HfMoP (space group P-62m) by PBEsol with spin–orbit coupling → plasma energy (a) 1.9 eV, plasma energy (c) 3.1 eV